Computed values

With HSE06 with spin-orbit coupling where it matters, averaged at 300 K, over all directions, we obtain for orthorhombic BeGa2O4 [Pnma] (carriers: holes) a direction-averaged hole mass from HSE06 of 1.56 m_0.